Calculated properties

hybrid DFT (HSE06) run on TlRuO₃ (R3̄, #148) finished: theoretical electronic band gap = 0.99 eV
hybrid DFT (HSE06) run on KCeBr3 (C2/m) finished: theoretical electronic band gap = 1.00 eV
hybrid DFT (HSE06) run on Sr₈AuAs₅ (I4̄, #82) finished: theoretical electronic band gap = 1.46 eV
DFT (PBEsol) run on HfTiSi (P4/nmm, #129) finished: theoretical electronic band gap = 0.00 eV